First-principles data

Task: estimate the r2SCAN result for ordered PdGe₀.₂₅Si₀.₇₅ (Pm).
Answer: unit cell volume 121.1 Å³ and number of atoms in the cell 8

Q: What does r2SCAN+rVV10 give for Ni2TeS2 (Pmma)?
A: The unit cell volume is 1392 Å³ and the number of atoms in the cell is 80.

Q: What does r2SCAN+SOC give for In2BAl2Sb5 (Imm2)?
A: The unit cell volume is 579.5 Å³ and the number of atoms in the cell is 20.

Task: estimate the r2SCAN result for La₄O₄(O₂)₃ (C2/m).
Answer: unit cell volume 468.7 Å³ and number of atoms in the cell 28

Task: estimate the PET-OMat-S (machine-learned potential) result for Cs2SeCl4Br2 (I4/mmm).
Answer: unit cell volume 638.8 Å³ and number of formula units Z 2

Q: What does PBEsol give for gallium antimonide-I?
A: The unit cell volume (Z = 4) is 228.3 Å³.

Task: estimate the r2SCAN result for Fe5GaAl4 (P4/mmm) (remark: doubtful: it relaxed to a cell whose proportions differ from the given one's by over 8%).
Answer: unit cell volume 126.9 Å³ and number of formula units Z 1

Q: What does r2SCAN give for Bi₁₆Ti₁₅MoO₅₆ (P1̄)?
A: The unit cell volume (88 atoms) is 1128 Å³.

Task: estimate the PBEsol result for BaInP (Pnma).
Answer: unit cell volume (Z = 4) 349.5 Å³

Task: estimate the r2SCAN result for Cu₂PSe₃ (Imm2).
Answer: unit cell volume (12 atoms) 246.6 Å³

Task: estimate the r2SCAN+rVV10 result for Zr₂S₅ (P2₁/m).
Answer: unit cell volume (Z = 10) 1525 Å³ and volume per atom 21.79 Å³

Task: estimate the r2SCANh result for SrZn2N2 (P-3m1).
Answer: unit cell volume 66.70 Å³ and number of atoms in the cell 5

Task: estimate the r2SCAN result for LaCu₅F₈ (I4̄m2) (remark: doubtful: two programs disagree under PBEsol).
Answer: unit cell volume 411.0 Å³ and number of atoms in the cell 28

Task: estimate the PBEsol result for Zn6HgS6Se (R3m).
Answer: unit cell volume (hexagonal axes) 858.6 Å³ and number of atoms in the cell 42

Q: What does revTPSS give for K₃NbO₈ (I4̄2m)?
A: The unit cell volume (24 atoms) is 378.9 Å³.

Task: estimate the PET-OMat-S (machine-learned potential) result for Ag2GaS3 (Cc).
Answer: unit cell volume 540.4 Å³ and number of formula units Z 4

Q: What does PBE give for Hg₂SI₂ (P3m1)?
A: The unit cell volume is 176.6 Å³, the number of formula units Z is 1 and the volume per atom is 35.31 Å³.

Task: estimate the PBEsol result for YVRu₂ (P4/mmm).
Answer: unit cell volume 63.60 Å³ and number of atoms in the cell 4

Task: estimate the PET-OMat-S+D3(BJ) (machine-learned potential) result for cubic diamond (carbon).
Answer: unit cell volume 45.07 Å³ and number of atoms in the cell 8

Q: What does MACE-MPA-0 (machine-learned potential) give for HfAuGa (P-62m)?
A: The unit cell volume (9 atoms) is 164.1 Å³.

Q: What does r2SCAN give for lead(II) molybdate (I4₁/amd)?
A: The unit cell volume is 411.4 Å³ and the number of formula units Z is 4.

Task: estimate the PBEsol result for brownmillerite Sr₂Fe₂O₅ (Pbcm).
Answer: unit cell volume (72 atoms) 924.8 Å³ and volume per atom 12.84 Å³

Task: estimate the r2SCAN result for Tl2HfO3 (Pnma).
Answer: unit cell volume 426.0 Å³ and number of formula units Z 4

Q: What does EAM (force field) give for AgAl (R3̄m) (remark: doubtful: it relaxed to a cell whose proportions differ from the given one's by over 8%)?
A: The unit cell volume (hexagonal axes, Z = 3) is 99.87 Å³.